compound, space group, theory, remark, unit cell volume (Z = 1) [Å³]
Ni₂CoSi₃, "P4/mmm, tetragonal", SevenNet-0 (machine-learned potential), doubtful: it relaxed to a cell whose proportions differ from the given one's by over 8%, 67.89
Y11Fe12C18, Pmm2, r2SCAN meta-GGA, -, 524.8